According to PET-MAD, harmonic, at constant volume, on a structure that the potential relaxed and DFT didn't, In₂SnO₄ (space group P2₁/c) has a lattice specific heat C_v at 298 K (harmonic phonons, ML potential) of 141.4 J/(mol K).
At the PET-MAD, harmonic, at constant volume, on a structure that the potential relaxed and DFT didn't level, Y₃NiHfN₅ (space group P2₁/c) shows a lattice specific heat C_v at 298 K (harmonic phonons, ML potential) of 197 J/(mol K).
According to PET-MAD, harmonic, at constant volume, on a structure that the potential relaxed and DFT didn't, SrGaSn5 (space group P3m1) has a lattice specific heat C_v at 298 K (harmonic phonons, ML potential) of 168.7 J/(mol K).
At the PET-MAD, harmonic, at constant volume, on a structure that the potential relaxed and DFT didn't level, Ca₃Y₂Sb₄ (space group P4₁2₁2) shows a lattice specific heat C_v at 298 K (harmonic phonons, ML potential) of 216.9 J/(mol K).
According to a learned potential, harmonic, at constant volume, without any electrons' part, on a structure that the potential relaxed and DFT didn't, Bi₃AlO₆ (space group P2₁) has a lattice specific heat C_v at 298 K (harmonic phonons, ML potential) of 202 J/(mol K).
At the PET-MAD, harmonic, at constant volume, on a structure that the potential relaxed and DFT didn't level, AgZn3ScSe5 (space group P3m1) shows a lattice specific heat C_v at 298 K (harmonic phonons, ML potential) of 238 J/(mol K).
At the PET-MAD, harmonic, at constant volume, on a structure that the potential relaxed and DFT didn't level, Y2TiSnO6 (space group P21/m) shows a lattice specific heat C_v at 298 K (harmonic phonons, ML potential) of 198 J/(mol K).
At the PET-MAD, harmonic, at constant volume, on a structure that the potential relaxed and DFT didn't level, SrRu2S5 (space group Cmc21) shows a lattice specific heat C_v at 298 K (harmonic phonons, ML potential) of 175.2 J/(mol K).
According to a learned potential, harmonic, at constant volume, without any electrons' part, on a structure that the potential relaxed and DFT didn't, LaYScAlO6 (space group P42) has a lattice specific heat C_v at 298 K (harmonic phonons, ML potential) of 189 J/(mol K).
At the a learned potential, harmonic, at constant volume, without any electrons' part, on a structure that the potential relaxed and DFT didn't level, Ag₂MgSnS₄ (space group P4̄2m) shows a lattice specific heat C_v at 298 K (harmonic phonons, ML potential) of 180.8 J/(mol K).
According to PET-OMat, harmonic, at constant volume, on a structure that the potential relaxed and DFT didn't, CoTiW2S6 (space group Pmmn) has a lattice specific heat C_v at 298 K (harmonic phonons, ML potential) of 216 J/(mol K).
At the PET-OMat, harmonic, at constant volume, on a structure that the potential relaxed and DFT didn't level, TiWSn₂ (space group P3̄m1) shows a lattice specific heat C_v at 298 K (harmonic phonons, ML potential) of 94.8 J/(mol K).
At the a learned potential, harmonic, at constant volume, without any electrons' part, on a structure that the potential relaxed and DFT didn't level, Mo₂RuAl₄B₂ (space group Pmmn) shows a lattice specific heat C_v at 298 K (harmonic phonons, ML potential) of 178.2 J/(mol K).
According to a learned potential, harmonic, at constant volume, without any electrons' part, on a structure that the potential relaxed and DFT didn't, Sr4Ga11Si12 (space group Pm-3n) (element: Sr) has a lattice specific heat C_v at 298 K (harmonic phonons, ML potential) of 616 J/(mol K).
At the a learned potential, harmonic, at constant volume, without any electrons' part, on a structure that the potential relaxed and DFT didn't level, Ga₂SnO₄ (space group Ama2) shows a lattice specific heat C_v at 298 K (harmonic phonons, ML potential) of 133.0 J/(mol K).
According to a learned potential, harmonic, at constant volume, without any electrons' part, on a structure that the potential relaxed and DFT didn't, LaBO₃ (space group Pnma) has a lattice specific heat C_v at 298 K (harmonic phonons, ML potential) of 82.5 J/(mol K).